Computed values

Compound, Space group, Theory, Compression modulus [GPa]
rhombohedral ScZrB24, R-3m, r²SCAN, 232
tetragonal NiAu4Cd, P4/mmm, PBEsol, 157